{"compound": "TiNiSb₂O₈", "space_group": "Cmmm", "method": "DFT-HSE06", "calculated band gap [eV]": 3.09}
{"compound": "ordered K₁.₅Na₀.₅F₃", "space_group": "C2/c", "method": "DFT-HSE06", "calculated band gap [eV]": 2.78}
{"compound": "CuMnTaO6", "space_group": "P42nm", "method": "DFT-HSE06", "calculated band gap [eV]": 1.87}
{"compound": "Sn₆PdCa", "space_group": "P4/mmm", "method": "DFT-HSE06", "calculated band gap [eV]": 0.00}
{"compound": "NbW₃C₂N₂", "space_group": "Pmm2", "system": "in the unit cell of Ta₃NbC₂N₂", "method": "LAK", "calculated band gap [eV]": 0.00}
{"compound": "Rh₃CoSi₈", "space_group": "P422", "method": "DFT-r2SCAN", "calculated band gap [eV]": 0.00}
{"compound": "TaFe₂Te₃", "space_group": "P2₁/m", "method": "r2SCAN+rVV10", "calculated band gap [eV]": 0.00}
{"compound": "dhcp Al", "system": "+1.5% (0001) biaxial strain", "method": "DFT-r2SCAN", "calculated band gap [eV]": 0.00, "experiment": "unstrained Al (Fm-3m): band gap 0 eV (a metal, no gap)"}
{"compound": "RhCdRbBr₆", "space_group": "P312", "method": "DFT-HSE06", "calculated band gap [eV]": 3.16}
{"compound": "PCl₃", "space_group": "P1̄", "method": "GW (G0W0@PBE)", "calculated band gap [eV]": 5.77}
{"compound": "SrNaAs", "space_group": "P6̄2m", "method": "r2SCAN+rVV10", "calculated band gap [eV]": 1.47}
{"compound": "C₈H₉NO₆", "space_group": "Pc", "method": "DFT-HSE06", "calculated band gap [eV]": 5.10}